Simulation summary

formula, space group, case, functional, result, experimental value
TiRu₂Al, P4/mmm, -, PBE, mean atomic volume 14 Å³ per atom, -
rutile SnO₂, P4₂/mnm, biaxially strained by +0.75% in the (001) plane, PBEsol, K0 182 GPa, "unstrained SnO2 (cassiterite, P42/mnm): bulk modulus = 200 GPa (isothermal)"
Li₄NpO₅, I4/m, -, r²SCAN, enthalpy of formation -2.6 eV atom⁻¹, -
Ni₂ZnGa, Fm3̄m, -, r²SCAN, mean atomic volume 12 Å³ per atom, -
LaRh₂B₂C, I4/mmm, -, r²SCAN, modulus of rigidity (G) 62 GPa; Young's modulus 169 GPa, -
CuAuI₂, I4̄2d, -, DD-r2SCANH with spin-orbit coupling, calculated energy gap 1.4 eV, -
Ta₃W₅ReRu, P4mm, "wavelength: 633, thickness: 10", "PBE, for the best-conducting or the mean polarisation", energy of the first plasmon for the polarisation of highest conductivity or averaged over polarisations 15.03 eV, -
TiGe2O6, Pnnm, -, r²SCAN, calculated minimum direct energy gap 1.83 eV, -